## K5Na3Cl8 (space group No. 166)
r2SCAN+rVV10 results
volume of the unit cell (hexagonal axes): 1295 Å³
number of atoms in the cell: 48